Co6Ni2SiGe3 in Pm; PBEsol; unit cell volume 131.8 Å³; number of formula units Z 1